Simulation summary

LuTh<sub>3</sub>Cr<sub>8</sub>Al<sub>6</sub>C<sub>6</sub> in #8 was studied in DFT (r2SCAN), where its density equals 7.22 g/cm³, its energy above competing phases equals 32 meV/atom, its cohesive energy equals 5.19 eV/atom and its states at Fermi level equals 0.27 per eV per atom.
Within r2SCAN with spin–orbit coupling, free holes in Ba<sub>3</sub>SrTa<sub>2</sub>O<sub>9</sub> in #164 is found to have a highest power factor over relaxation time (300 K) of 30 ×10¹⁰ W/(m K² s), a highest power factor over relaxation time (600 K) of 42 ×10¹⁰ W/(m K² s) and a highest power factor over relaxation time (900 K) of 46 ×10¹⁰ W/(m K² s).
Within DFT (r2SCAN), Bi<sub>2</sub>ZnTiO<sub>6</sub> in #107 is found to have an electrons per atom (filled shells, Bi 6s) of 1.8, a band centre from the valence band top (filled shells, Bi 6s) of -8.76 eV, an electrons per atom (filled shells, Bi 6p) of 1.3, a band centre from the valence band top (filled shells, Bi 6p) of -3.89 eV, an electrons per atom (filled shells, Zn 3d) of 9.9 and a band centre from the valence band top (filled shells, Zn 3d) of -4.51 eV.
Within DFT (PBEsol), MgGa2Se3Te in P1 (+1.5% uniaxial strain along [010]) is found to have a static dielectric constant of 10.
Within DFT (r2SCAN), the (010) YZr<sub>3</sub>N<sub>4</sub> surface in #65 (Zr<sub>2</sub>N<sub>2</sub>-terminated, with YZrN<sub>2</sub> beneath) is found to have a work function of 2.2 eV.
Within r2SCAN+rVV10 with HSE06 band edges, the H<sub>i</sub> defect in AgIn<sub>2</sub>AsS<sub>2</sub> in #119 is found to have a transition level above valence band (+1/0) of 0.79 eV and a transition level below conduction band (+1/0) of 0.01 eV.
Ti<sub>2</sub>CrAl<sub>5</sub> in #123 (double counting: fixed, bands: pbesol, kelvin: 600) was studied in PBEsol+DMFT at 600 K with a fixed double counting, paramagnetic, where its paramagnet's gap by DMFT equals 0.0 eV, its mass enhancement by DMFT equals 2.06, its electronic heat capacity coefficient γ by DMFT, per formula unit equals 21.7 mJ/(mol K²), its lasting local moment by DMFT equals 1.42 μB and its instantaneous local moment by DMFT equals 2.47 μB.
Co2Ni2Pt5 in C2/m was studied in DFT (r2SCAN), where its resistivity times mean free path along worst axis equals 11.2 ×10⁻¹⁶ Ω m² and its spin polarisation of current equals 35 %.
Y<sub>2</sub>Cu<sub>4</sub>As<sub>5</sub> in #139 (uniaxially strained by +0.8% along [110]) was studied in DFT (PBEsol), where its density of states within about 0.4 eV of the Fermi level equals 0.303 states/eV per atom, its energy relative to the unstrained cell equals 0.446 meV/atom and its uniaxial stress, positive in tension equals 0.959 GPa.
Within DFT (r2SCAN), Ca<sub>5</sub>YAu<sub>6</sub> in #71 is found to have a formation energy of -0.8 eV/atom.
Within DFT (r2SCAN), Mn<sub>3</sub>FeAs<sub>4</sub> in #10 (remark: metallic, and in good metals electrons carry most of the heat) is found to have a bulk over shear modulus of 1.81, a longitudinal sound speed of 4.69 km/s, a transverse sound speed of 2.64 km/s, a mean sound speed of 2.94 km/s, a Debye temperature of 342 K and a minimum lattice thermal conductivity of 0.85 W/(m K).
Within HSE06 with spin–orbit coupling, holes in Ba(OH)2 in P21/c is found to have a Seebeck coefficient at 300 K (doping 1e+18 per cm³) of 654 μV/K, a Seebeck coefficient at 300 K (doping 1e+19 per cm³) of 456 μV/K and a Seebeck coefficient at 300 K (doping 1e+20 per cm³) of 262 μV/K.
Within DFT (PBEsol), Ba<sub>2</sub>SrCl<sub>6</sub> in #189 is found to have a formation energy of -2.6 eV/atom.
LaScAl<sub>2</sub>O<sub>6</sub> in #123 (under 9 GPa) was studied in r2SCAN+rVV10, where its volume equals 10 Å³/atom.
SbB<sub>3</sub>O<sub>6</sub> in #5 was studied in DFT (r2SCAN), where its bulk modulus equals 59 GPa.
Within DFT (r2SCAN), Sr2Au4Zn3Al in P-4m2 is found to have a resistivity times mean free path along worst axis of 30.7 ×10⁻¹⁶ Ω m².
Within DFT (r2SCAN), AgCuF6 in P312 (at 300 K) is found to have a lattice thermal conductivity within one 100 nm grain (a) of 4.6 W/(m K), a lattice thermal conductivity within one 100 nm grain (b) of 4.6 W/(m K) and a lattice thermal conductivity within one 100 nm grain (c) of 9.1 W/(m K).
La6NiGe2S14 in P3 was studied in DFT (r2SCAN), where its magnetic moment equals 0.1 μB/atom.
Within DFT (r2SCAN), K2Al2Sb2O7 in P-3m1 (at 300 K) is found to have a cubic forces at classical thermal displacements percent of harmonic of 18.
Within HSE06 with spin–orbit coupling, Al0.5625Ga0.4375As0.3125Sb0.6875/In0.1875Al0.3125Ga0.5Sb on InAs(001) is found to have a hole barrier from the first layer into the second of -0.285 eV, a computed first layer's gap of 1.095 eV and a computed second layer's gap of 0.923 eV.
K<sub>2</sub>TbYSe<sub>4</sub> in #10 was studied in r2SCAN+rVV10, where its electrons per atom (filled shells, K 3p) equals 6.0, its band centre from the valence band top (filled shells, K 3p) equals -13.14 eV, its electrons per atom (filled shells, Tb 5d) equals 1.8, its electrons per atom (filled shells, Y 4d) equals 1.7, its electrons per atom (filled shells, Se 4p) equals 4.9 and its band centre from the valence band top (filled shells, Se 4p) equals -1.56 eV.
Within DFT (r2SCAN), CaScInGa in #99 is found to have a field gradient Vzz (Ga) of 0.59 ×10²¹ V/m², a field gradient's asymmetry (Ga) of 0.00, a quadrupole coupling size (Ga) of 2.43 MHz and a highest NQR line (Ga) of 1.22 MHz.
CaNi<sub>6</sub>In<sub>6</sub> in #71 was studied in DFT (r2SCAN), where its field gradient Vzz (Ca) equals -0.65 ×10²¹ V/m², its field gradient's asymmetry (Ca) equals 0.20, its quadrupole coupling size (Ca) equals 0.645 MHz and its highest NQR line (Ca) equals 0.138 MHz.
Within r2SCAN+rVV10, CuNi(CN)<sub>4</sub> in #63 is found to have a mean Bader charge (Cu) of 1.27 e, a mean Bader charge (Ni) of 0.82 e, a mean Bader charge (C) of 0.91 e and a mean Bader charge (N) of -1.43 e.
Within hybrid DFT (HSE06), the O<sub>i</sub> defect in a-Si<sub>4</sub>N<sub>2</sub>O<sub>5</sub> (site-averaged, electron reservoir at the VBM and atomic reservoir of O<sub>2</sub> molecules) (remark: this method failed its lab check in oxides; a learned potential made the glass; HSE06 spreads holes too much in silica; the carrier often lies away from the defect) is found to have a formation energy (charge +1) of -0.83 eV.
the (001) Cs<sub>2</sub>DyCl<sub>5</sub> surface in #62 (Cs-terminated, with Cl and 2 Cl beneath, from the bulk band edges) was studied in r2SCAN+rVV10 (remark: 4f levels left out), where its surface electron affinity equals 1.3 eV.
Within r2SCAN+rVV10, PbHfS<sub>3</sub> in #62 is found to have a rms displacement along one axis at 0 K (Pb) of 0.042 Å, a rms displacement along one axis at 0 K (Hf) of 0.035 Å and a rms displacement along one axis at 0 K (S) of 0.051 Å.
Within PET-OMAD-S (machine-learned potential), the V<sub>Ga</sub>[0] defect (site 3 of 4) in Ga<sub>2</sub>AlPSb<sub>2</sub> in #1 (36-atom simulation cell, with respect to the elemental phases) is found to have a formation energy of 2.3 eV.
the Au(111)/ZnCN<sub>2</sub>(110) contact was studied in r2SCAN+rVV10 with HSE06 band edges (remark: this method failed a lab check: a barrier's change between two metals on one substrate), where its electron barrier equals 3.27 eV and its hole barrier equals 1.65 eV.
Within DFT (r2SCAN), Ni<sub>2</sub>GaGe<sub>3</sub> in #20 is found to have a reflectance (450 nm) of 58 %, a reflectance (550 nm) of 55 %, a reflectance (633 nm) of 57 % and a reflectance (650 nm) of 58 %.
Ti<sub>2</sub>VGa<sub>2</sub> in #127 was studied in DFT (r2SCAN), where its electrons per atom (filled shells, Ga 4p) equals 2.6 and its band centre from the Fermi level (filled shells, Ga 4p) equals -2.71 eV.
The (10-10) surface of Sc2Ta2W3Re2 in P-3m1 was studied in r2SCAN+rVV10, where its work function equals 3.6 eV.